DFT results

rhombohedral PbNiH₆ in R3̄m, (101̄0) biaxial strain, ε = +2.4% / TPSSh / calculated bandgap energy: 2.93 eV
orthorhombic Zn₃Cd₂Ca in Cmmm, neutral Zn vacancy, in the zinc-rich limit / r2SCAN / E_f: 0.58 eV
monoclinic AgRuLa₄ in C2/c / r2SCAN / Ag 4d orbital occupancy per atom: 9.7 / normalized first moment of the occupied Ag 4d projected density of states about E_F: -5.27 eV
Na(110) on Mo2C(101) (ζ-Fe2N structure) / r²SCAN+rVV10 / interface distance d_int: 1.90 Å
cubic RuVAs in F4̄3m, (311) face, terminated by Ru over As, from the bulk band edges / HSE06 / conduction band minimum below the vacuum level: 3.29 eV
hexagonal Pb₃CuY₅ in P6₃/mcm / r2SCAN / calculated bandgap energy: 0.00 eV
trigonal Al₂ScSi₂ in P3̄m1 / PET-OMAD-S (machine-learned potential) / bulk modulus: 84 GPa
monoclinic ordered IrSn₀.₇₅Si₀.₂₅ in Pm / r2SCAN / average Bader volume of Ir: 21.0 Å3 / average Bader volume of Sn: 16.6 Å3 / average Bader volume of Si: 11.1 Å3
cubic AlCuPdRh in F4̄3m, (111) biaxial strain, ε = +2% / PET-OMAD-S (machine-learned potential) (remark: without LO-TO splitting) / highest phonon wavenumber at q = 0 (without LO–TO splitting): 301 1/cm
tetragonal In₃IrLa₄ in P4/mmm / r2SCAN / calculated SOC-corrected band gap: 0.00 eV
tetragonal Cu₃Pt₁₂Mo in P4/mmm / r2SCAN / Mo 4d PDOS at E_F (states/eV/Mo atom): 1.28 / Pt 5d PDOS at E_F (states/eV/Pt atom): 0.80 / Cu 3d PDOS at E_F (states/eV/Cu atom): 0.28
rhombohedral Hf₄ScSe₈ in R3̄m / r2SCAN / cell volume per atom: 23.7 Å³ per atom
Ba6EuCl2F12 in P-6 / r2SCAN / main component V_zz of the EFG tensor at Eu: 10.9 ×10²¹ V/m² / asymmetry parameter η of the Eu EFG tensor: 0.00 / abs(C_Q) for Eu: 237 MHz / highest pure quadrupole resonance frequency of europium: 71.1 MHz
triclinic Mn₂P₃O₁₀ in P1̄ / r²SCAN+U / width of the fully spin-polarized energy window below the VBM: 1.18 eV / width of the fully spin-polarized energy window above the CBM: 2.28 eV
triclinic C₃₀H₂₄CuN₆O₁₀S₂ in P1̄ / r²SCAN+rVV10 / 300 K effective density of valence-band states N_V: 6.1e+20 cm^-3 / E(VB) − E(VB−1) in the spin channel of the valence-band maximum: 0.07 eV / ΔE to VB top of opposite spin: 0.02 eV
cubic Be₁₃Er in Fm3̄c / r2SCAN / plasma frequency: 4.2 eV / rms electron speed at E_F: 0.61 ×10⁶ m/s / logarithmic average phonon frequency ω_log: 52 meV / λ-weighted rms phonon frequency √⟨ω²⟩: 61 meV / electron-phonon coupling constant λ times mean square phonon energy: 1200 meV² / λ-weighted median phonon energy: 60 meV